Calculated properties

r2SCAN gives cubic perovskite cesium tin triiodide a Vzz(I) of 39.52 10²¹ V/m², an iodine quadrupole asymmetry parameter of 0.00 and a highest ν_NQR(¹²⁷I) of 197.2 MHz.